Simulation summary

At the r2SCAN+rVV10 with HSE06 band edges level, the hydrogen interstitial (Hᵢ) in AlInAs₂ (R3m) (in the growth limit that most favours this defect) shows a defect formation energy ΔH_D,q (q = +1, E_F = E_V) of 1.44 eV and a defect formation energy ΔH_D,q (q = -1, E_F = E_V) of 2.51 eV. According to r2SCAN+rVV10 with HSE06 band edges, a sulfur antisite on the indium site (SIn) in In₂Se₂S (C2/m) (most favourable growth environment for this defect, position 4i, (x, y, z) = (0.12, 0, 0.44)) (remark: The perfect crystal gains by a distortion that a defect or a carrier set off in another calculation, so it is probably unstable at 0 K, and these numbers are for the undistorted form) has a defect formation energy ΔH_D,q (q = +3, E_F = E_V) of 1.48 eV, a defect formation energy ΔH_D,q (q = +2, E_F = E_V) of 0.92 eV, a defect formation energy ΔH_D,q (q = +1, E_F = E_V) of 0.52 eV, a defect formation energy ΔH_D,q (q = 0, E_F = E_V) of 1.39 eV and a defect formation energy ΔH_D,q (q = -1, E_F = E_V) of 2.41 eV. According to r2SCAN with HSE06 band edges, an oxygen-site vacancy (VO) in Föppl-structure Li₂O₂ (at the chemical potentials of the host's decomposition phases) has a defect formation energy ΔH_D,q (q = 0, E_F = E_V) of 0.66 eV. At the r2SCAN with HSE06 band edges level, sulfur at the nitrogen position (SN) in Zr₂ON₂ (P1) (lattice site 1a (0.49 0.8 0.52), growth environment most favourable for its incorporation) shows a defect formation energy ΔH_D,q (q = +1, E_F = E_V) of 0.23 eV and a defect formation energy ΔH_D,q (q = 0, E_F = E_V) of 2.87 eV.